Calculations on electrons in ZrSiTe (P4/nmm) with HSE06 + spin-orbit coupling yield a max. power factor/τ (T = 600 K) of 2.0 ×10¹⁰ W/(m K² s) and a max. power factor/τ (T = 900 K) of 1.7 ×10¹⁰ W/(m K² s).
Calculations on holes in the valence band of Ba₂Ge₂OS₆Zn (P-42₁m, #113) with HSE06 + spin-orbit coupling yield a max. power factor/τ (T = 300 K) of 14 ×10¹⁰ W/(m K² s) and a max. power factor/τ (T = 600 K) of 16 ×10¹⁰ W/(m K² s).
Calculations on holes in Rb2SiF6 (Fm-3m) with r²SCAN + spin-orbit coupling (remark: The holes are so heavy that they may hop rather than move in bands, which the calculation assumes) yield a max. power factor/τ (T = 300 K) of 8.5 ×10¹⁰ W/(m K² s), a max. power factor/τ (T = 600 K) of 5.6 ×10¹⁰ W/(m K² s) and a max. power factor/τ (T = 900 K) of 4.0 ×10¹⁰ W/(m K² s).
With HSE06 + spin-orbit coupling, we obtain for electrons in Pd3S (Cmcm) a max. power factor/τ (T = 300 K) of 2.5 ×10¹⁰ W/(m K² s), a max. power factor/τ (T = 600 K) of 4.3 ×10¹⁰ W/(m K² s) and a max. power factor/τ (T = 900 K) of 4.0 ×10¹⁰ W/(m K² s).
Calculations on n-type carriers in BrLuS (Pmmn, #59) with r²SCAN + spin-orbit coupling yield a maximum power factor per unit relaxation time (PF/τ) for Seebeck magnitudes ≥ 100 μV/K at 300 K of 16 ×10¹⁰ W/(m K² s).
With HSE06 + spin-orbit coupling, we obtain for n-type carriers in Bi₂O₆Sr (P-31m, #162) a max. power factor/τ (T = 300 K) of 2.7 ×10¹⁰ W/(m K² s), a max. power factor/τ (T = 600 K) of 7.2 ×10¹⁰ W/(m K² s) and a max. power factor/τ (T = 900 K) of 13 ×10¹⁰ W/(m K² s).
With HSE06 + spin-orbit coupling, we obtain for electrons in Sr3W2O9 (C2/c) a max. power factor/τ (T = 300 K) of 4.1 ×10¹⁰ W/(m K² s), a max. power factor/τ (T = 600 K) of 12 ×10¹⁰ W/(m K² s) and a max. power factor/τ (T = 900 K) of 22 ×10¹⁰ W/(m K² s).
With HSE06 + spin-orbit coupling, we obtain for n-type carriers in SSeSr₂ (R-3m, #166) a max. power factor/τ (T = 300 K) of 10 ×10¹⁰ W/(m K² s), a max. power factor/τ (T = 600 K) of 28 ×10¹⁰ W/(m K² s) and a max. power factor/τ (T = 900 K) of 51 ×10¹⁰ W/(m K² s).